compound & symmetry & method & remark & net moment per formula unit [μB] \\
\hline
orthorhombic Pt$_{10}$CuNi & Imm2, no. 44 & DFT (LDA) & another spin order may be lower & 1.29 \\
orthorhombic Li$_3$UO$_4$ & Pmmm, no. 47 & PBEsol+U & another spin order may be lower & 1.00 \\
rhombohedral CaGa$_4$N$_4$ & R-3m, no. 166 & DFT (r2SCAN) & - & 0.00 \\
trigonal Cr$_2$PdTe$_6$ & P-31m, no. 162 & optB88-vdW & other calculations of this phase find no net moment & 5.08 \\
rhombohedral CoPdNi$_2$ & R3m, no. 160 & DFT-PBEsol & - & 3.36 \\
hexagonal BaMn(CO$_3$)F$_2$ & P6$_3$/m, no. 176 & r²SCAN+U & - & 0.00 \\
orthorhombic BaAg$_2$VS$_4$ & I222, no. 23 & mBEEF & - & 1.04 \\
monoclinic TiMn$_3$ & C2/m, no. 12 & DFT (r2SCAN) & - & 0.00 \\
orthorhombic Cs$_2$CdSe$_2$ & Ibam, no. 72 & r²SCAN+rVV10 & - & 0.00 \\
triclinic Na$_8$Sr$_3$MgNi$_4$F$_{24}$ & P1, no. 1 & DFT (r2SCAN) & the magnetic order is undecided & 8.0 \\
Ag3RuF6 & No. 14 & DFT (r2SCAN) & - & 1.0 \\
Fe4AlGe & P3m1 & DFT (r2SCAN) & - & 9.45 \\
monoclinic U$_2$RhGa$_3$ & Cm, no. 8 & DFT (r2SCAN) & - & 5.49 \\
Mn2V2O7 & C2/m & optB86b-vdW & - & 10.00 \\
monoclinic BaCoSe$_2$O$_8$ & C2/m, no. 12 & B3PW91 & another spin order may be lower & 3.0 \\
triclinic La$_3$ThW$_6$O$_{24}$ & P1, no. 1 & hybrid DFT (HSE06) & - & 1.00 \\
triclinic CdZn$_4$Be$_3$Se$_8$ & P1, no. 1 & DFT (r2SCAN) & - & 0.00 \\
monoclinic AcAgSe$_2$ & P2$_1$/c, no. 14 & DFT (r2SCAN) & - & 0.00 \\
HfCrSi & Pnma & DFT (r2SCAN) & - & 0.00 \\
LaOs2 & P63/mmc & B3LYP & - & 0.00 \\
cubic Co$_4$AlSiO$_8$ & F-43m, no. 216 & DFT-PBE & another spin order may be lower & 13.00 \\
orthorhombic Sc$_3$SiB$_5$ & Imma, no. 74 & DFT (r2SCAN) & - & 0.00 \\
monoclinic Lu$_2$CrO$_6$ & C2/c, no. 15 & DFT (r2SCAN) & - & 0.00 \\
monoclinic TiV$_3$O$_8$ & Cm, no. 8 & HSE03 & - & 3.0 \\